First-principles data

- hexagonal LaIrSn (No. 189): DFT (r2SCAN) unit cell volume 207.5 Å³, number of atoms in the cell 9
- monoclinic Cs2KAcBr6 (No. 14): r²SCAN+rVV10 unit cell volume (Z = 2) 840.6 Å³
- rhombohedral Au5Sn (No. 155): PET-OMAD-S (machine-learned potential) unit cell volume (hexagonal axes, 18 atoms) 320.6 Å³
- Y2In2SeS5 (Cm): HSE06+D3 unit cell volume 522.0 Å³, number of atoms in the cell 20, volume per atom 26.10 Å³
- rhombohedral LiNbCl6 (No. 148): r²SCAN+rVV10 unit cell volume (hexagonal axes) 550.3 Å³, number of atoms in the cell 24
- rhombohedral In2SeS2 (No. 166): r²SCAN+rVV10 unit cell volume (hexagonal axes) 349.9 Å³, number of formula units Z 3, volume per atom 23.33 Å³
- trigonal CSi7 (No. 156): DFT (r2SCAN) unit cell volume 141.1 Å³, number of formula units Z 1
- triclinic Au3Ge2 (No. 2): PET-OMat-S (machine-learned potential) unit cell volume (10 atoms) 195.0 Å³
- trigonal Ta2CoCuSn2 (No. 156): PET-OMat-S (machine-learned potential) unit cell volume 102.5 Å³, number of formula units Z 1
- orthorhombic Ca3SiO (No. 74): DFT (LDA) unit cell volume 391.9 Å³, number of formula units Z 4
- Cu3Mg(OH)6Cl2 (P-3m1): r²SCAN+rVV10 unit cell volume (Z = 1) 190.1 Å³
- trigonal GeSiC2 (No. 156): DFT (LDA) unit cell volume 87.44 Å³, number of formula units Z 2
- RuVO4 (Cmmm): DFT (PBEsol) unit cell volume 118.6 Å³, number of formula units Z 2, volume per atom 9.886 Å³
- orthorhombic PdSnF8 (No. 44): DFT (r2SCAN) unit cell volume 258.4 Å³, number of formula units Z 2
- NiAgCu2 (P2/m): DFT (PBEsol) unit cell volume (4 atoms) 49.99 Å³
- hexagonal PdRuGe (No. 194): MACE-MPA-0 (machine-learned potential) unit cell volume (Z = 2) 85.51 Å³
- Al (Ia-3): DFT (PBEsol) unit cell volume (16 atoms) 369.9 Å³
- pyrochlore Tb2Zr2O7: DFT (r2SCAN) unit cell volume (88 atoms) 1161 Å³
- trigonal CdLaAu2Zn2 (No. 164): DFT (r2SCAN) unit cell volume (Z = 1) 124.3 Å³
- hexagonal Ta3Ru3Ge2Si (No. 174): DFT (PBE) unit cell volume (9 atoms) 138.2 Å³, volume per atom 15.36 Å³
- Nb2CSe2 (R-3m): r²SCAN+rVV10 unit cell volume (hexagonal axes, Z = 3) 260.7 Å³
- Sr3LaAl3O9 (R3c): hybrid DFT (HSE06) unit cell volume (hexagonal axes, Z = 12) 3043 Å³, volume per atom 15.85 Å³
- vacancy-ordered double perovskite Cs2TeCl6: rev-vdW-DF2 unit cell volume (36 atoms) 1131 Å³
- rhombohedral Ni3ZnO7 (No. 148): hybrid DFT (HSE06) unit cell volume (hexagonal axes) 668.7 Å³, number of atoms in the cell 66